SrCu$_{4}$Sn$_{2}$ (I4/mcm)
functional: GGA-PBE
ΔH$_{f}$: -0.22 eV atom⁻¹

rutile SnO2 (P42/mnm), +1% uniaxial strain along [001], other dimensions held
functional: GGA-PBEsol
remark: without LO-TO splitting
highest-frequency Γ mode without LO–TO splitting: 722 1/cm
lab value: unstrained SnO2 (rutile, P42/mnm): highest zone-centre phonon = 776 cm⁻¹ (B2g Raman)